Computed values

cubic gallium phosphide; GFN1-xTB (tight binding); volume of the unit cell (Z = 4): 180.3 Å³
Al4CuMgO8 (space group F-43m); DFT (PBEsol); unit-cell volume: 531.8 Å³; number of formula units Z: 4; volume per atom: 9.497 Å³
GdCr4C4 (space group I4/m); r2SCAN meta-GGA (remark: doubtful); conventional cell volume (18 atoms): 197.8 Å³; volume per atom: 10.99 Å³
AlCrV2 (space group P4/mmm); r2SCAN meta-GGA; volume of the conventional unit cell (4 atoms): 55.28 Å³
InPt4Tm (space group F-43m); DFT (PBE); volume of the unit cell (Z = 4): 441.8 Å³
hübnerite (manganese tungstate); DFT (PBEsol); cell volume: 134.7 Å³; number of atoms in the cell: 12
magnesium niobate (space group P-42_1m); HSE06 hybrid DFT; unit cell volume (18 atoms): 206.3 Å³; volume per atom: 11.46 Å³
NiAgF3 (space group Pnma); DFT (PBE); volume of the conventional unit cell: 253.2 Å³; number of formula units Z: 4
CoFeB (space group Fmmm); r2SCAN meta-GGA; cell volume V: 211.9 Å³; number of formula units Z: 8
W2S3Te (space group R3m); PET-MAD-S 1.6+D3(BJ) (machine-learned potential); cell volume V (hexagonal axes): 349.5 Å³; number of formula units Z: 3
In3CuRh4 (space group P4/mmm); r2SCAN meta-GGA; unit cell volume: 124.2 Å³; number of atoms in the cell: 8; volume per atom: 15.52 Å³
ZrCuSi (space group Pnma); r2SCAN meta-GGA; cell volume V (Z = 4): 185.2 Å³; volume per atom: 15.43 Å³